First-principles data

Crystal & Space group & Functional & Result \\
\hline
Mn3SeS2 & Cmc2_1 & DFT (r2SCAN) & unit cell volume 540.7 Å³; number of formula units Z 4 \\
CuTiTeO5 & C2/m & r2SCAN+rVV10 & unit cell volume 377.9 Å³; number of atoms in the cell 32 \\